Task: estimate the HSE06 result for the triclinic Na₂Cr₂O₇ (011) surface in P1̄, triclinic (terminated by a half-occupied layer of O, with O, Cr, a half-occupied layer of O and Na₂CrO₃ beneath, from the bulk band edges).
Answer: surface ionization energy 8.98 eV

Task: estimate the r2SCAN result for CaBiGaB2O7 in Cmm2.
Answer: quadrupole coupling size (Bi) 111 MHz, highest NQR line (Bi) 17.0 MHz, field gradient Vzz (Ga) 5.08 ×10²¹ V/m², field gradient's asymmetry (Ga) 0.24, quadrupole coupling size (Ga) 21.0 MHz and highest NQR line (Ga) 10.6 MHz

Task: estimate the r2SCAN result for hexagonal GaTi₄N₂S in P6̄m2, hexagonal.
Answer: width of hyperbolic range 0.00 eV and mean interband ε2 from 800 to 2500 nm 33

Q: What does r2SCAN give for hexagonal Mn₂CoPo₃ in P6₃/mmc, hexagonal?
A: The density is 8.80 g/cm³, the energy above competing phases is 131 meV/atom, the cohesive energy is 3.04 eV/atom and the states at Fermi level is 0.30 per eV per atom.

Task: estimate the PBEsol result for hexagonal SnMgSeTe in P6₃mc, hexagonal.
Answer: volume 30.6 Å³/atom

Q: What does HSE06 give for monoclinic PtTeSe₄ in C2/m, monoclinic?
A: The calculated layer band gap is 1.07 eV.

Task: estimate the r2SCAN result for monoclinic Na₂U₂HfS₆ in C2/m, monoclinic.
Answer: states at the Fermi level per eV per atom of its element (U 6d) 0.027, states at the Fermi level per eV per atom of its element (U 5f) 0.30, states at the Fermi level per eV per atom of its element (Hf 5d) 0.030 and states at the Fermi level per eV per atom of its element (S 3p) 0.014

Task: estimate the r²SCAN+rVV10 with HSE06 band edges result for lanthanum on the calcium site (La_{Ca}) in rhombohedral SrCaTeSe in R3m, rhombohedral (growth conditions most conducive to defect formation).
Answer: formation energy with Fermi level at valence band top (charge +1) -1.73 eV and formation energy with Fermi level at valence band top (charge 0) 0.64 eV

Q: What does r2SCAN give for tetragonal La₂InGe in P4/mmm, tetragonal?
A: The lowest optical phonon at the zone centre (negative if imaginary) is 58.91 cm⁻¹.

Q: What does r2SCAN give for hexagonal LaPd₄Al₆ in P6̄m2, hexagonal?
A: The field gradient Vzz (La) is -9.16 ×10²¹ V/m², the field gradient's asymmetry (La) is 0.00, the quadrupole coupling size (La) is 45.6 MHz and the highest NQR line (La) is 9.77 MHz.

Task: estimate the r²SCAN+rVV10 result for amorphous 71.8GeO₂-28.2Ga₂O₃ (mol%) (remark: a learned potential made the glass).
Answer: density 4.514 g/cm³, Young's modulus 75.976 GPa, mean coordination of the cations 4.413, mean bond length 1.829 Å and formation energy -1.806 eV/atom

Q: What does r²SCAN+rVV10 with HSE06 band edges give for cubic Rb₂Te(111) contacted by hexagonal WN(0001) (remark: this method failed a lab check: a barrier's change between two metals on one substrate)?
A: The electron barrier is 2.33 eV and the hole barrier is 0.190 eV.

Q: What does HSE06 give for tetragonal PdPtSn₄ in P4/mmm, tetragonal?
A: The bulk modulus is 101 GPa.

Q: What does HSE06 give for rhombohedral YScSe₃ in R3c, rhombohedral?
A: The calculated band gap is 2.40 eV.

Q: What does RPA+ on r²SCAN's orbitals give for Ge migration by the vacancy mechanism in In2O3 (bixbyite, on In's site, paired with a vacancy of In, charge -2) (remark: this method missed its lab check)?
A: The migration barrier (in all three dimensions) is 2.21 eV.

Task: estimate the r2SCAN result for tetragonal TiNb₂Mn₃ in P4/mmm, tetragonal (ε_[100] = +1%, uniaxial).
Answer: volume 13.9 Å³/atom

Q: What does HSE06 + spin-orbit coupling give for holes in Bi2WO6 in P42/mnm?
A: The highest power factor over relaxation time (with a coefficient of at least 100 microvolt per K, 300 K) is 5.8 ×10¹⁰ W/(m K² s).

Task: estimate the r2SCAN result for NH4In4IBr4 in P21/m.
Answer: electronic permittivity by r2SCAN 6.09

Task: estimate the HSE06+BSE result for orthorhombic Li₂NiO₂.
Answer: energy of the lowest bright exciton 3.797 eV

Task: estimate the r²SCAN+rVV10 result for monoclinic RbHgIF₂ in P2₁/m, monoclinic.
Answer: energy above hull 37 meV/atom, cohesive energy 2.72 eV/atom, density 5.56 g/cm³ and formation energy with spin-orbit coupling -1.748 eV/atom

Q: What does HSE06 give for tetragonal ZnGa₂SiN₄ in I4̄, tetragonal?
A: The calculated least direct gap is 3.74 eV, the density is 5.56 g/cm³ and the energy above competing phases is 37 meV/atom.

Q: What does HSE06+D3(BJ) give for monoclinic Cu₂ZrSe₃ in P2₁/m, monoclinic?
A: The calculated band gap is 1.05 eV.

Task: estimate the r²SCAN+rVV10 result for the Cu(001)/ZnO(101̄0) (wurtzite structure) interface.
Answer: spacing 2.02 Å

Q: What does r2SCAN give for tetragonal Hf₂TiAlN in P4/mmm, tetragonal?
A: The reflectance (450 nm) is 51 %, the reflectance (550 nm) is 49 %, the reflectance (633 nm) is 45 % and the reflectance (650 nm) is 45 %.